Computed values

According to PET-MAD-S 1.6 (machine-learned potential), PbSi3C4 (P-43m) has a cell volume (Z = 1) of 96.83 Å³.
At the PBEsol level, K2PdCd2Cl8 (C2/m) shows a cell volume of 651.1 Å³, a number of formula units Z of 2 and a volume per atom of 25.04 Å³.
According to r²SCAN+U, BiWO4 (Cmcm) has a cell volume of 329.8 Å³ and a number of formula units Z of 4.
At the r²SCAN level, AuPd2InSn4 (P-3m1) shows a cell volume (Z = 1) of 181.6 Å³ and a volume per atom of 22.70 Å³.
At the HISS level, La6AuIn2 (P-62m) shows a cell volume (Z = 1) of 298.9 Å³ and a volume per atom of 33.21 Å³.
At the r²SCAN+rVV10 level, 4Hb-tantalum disulphide (P63/mmc) shows a cell volume of 231.0 Å³ and a number of atoms in the cell of 12.
According to PBEsol, NbV3C4 (Pm-3m) has a cell volume (8 atoms) of 75.21 Å³.
According to r²SCAN, Rb2LuYO4 (Pmma) has a cell volume (16 atoms) of 266.1 Å³.
According to r²SCAN+U+rVV10, CrIrBr6 (C2) has a cell volume (Z = 2) of 421.4 Å³.
At the HISS level, Sr2Au (Pnnm) shows a cell volume (6 atoms) of 257.7 Å³ and a volume per atom of 42.96 Å³.
According to PBEsol, Cs2CaCdBr6 (Fm-3m) has a cell volume (Z = 4) of 1377 Å³.
At the r²SCAN+D3(BJ) level, NbMo3SSe7 (Pm) shows a cell volume (Z = 1) of 245.3 Å³ and a volume per atom of 20.44 Å³.
According to r²SCAN+rVV10, B3N2P (R32) has a cell volume (hexagonal axes, Z = 6) of 449.9 Å³.
At the MACE-MPA-0 (machine-learned potential) level, ZnSnTe3 (R3m) shows a cell volume (hexagonal axes, 15 atoms) of 437.3 Å³.
At the r²SCAN level, Hf2S3 (C2/m) shows a cell volume (Z = 4) of 395.4 Å³.
At the r²SCAN level, magnesium bismuthate (Bi2MgO6) (Pbcn) shows a cell volume (Z = 4) of 449.3 Å³.
According to HSEsol+SOC, La3In2 (Immm) has a cell volume (Z = 2) of 310.3 Å³.
According to r²SCAN+U, Ni3Sn(PO4)4 (Pm) has a cell volume (24 atoms) of 266.2 Å³ and a volume per atom of 11.09 Å³.
At the HSE06 level, potassium aluminum hexahydride (K3AlH6) (Fm-3m) shows a cell volume (Z = 4) of 614.4 Å³.
At the PET-OMat-S (machine-learned potential) level, Ni6PSn2 (P-62m) shows a cell volume of 120.3 Å³ and a number of formula units Z of 1.
At the rVV10 level, orthorhombic germanium(II) sulfide (Pnma) shows a cell volume (Z = 4) of 177.8 Å³.
According to HSE06, ScRu3B2 (P6/mmm) has a cell volume (Z = 1) of 74.27 Å³.
According to r²SCAN, TlLuCl6 (R-3) has a cell volume (hexagonal axes) of 637.0 Å³ and a number of atoms in the cell of 24.
According to PBEsol, elemental selenium (Se) (Pbam) has a cell volume of 88.86 Å³, a number of atoms in the cell of 4 and a volume per atom of 22.22 Å³.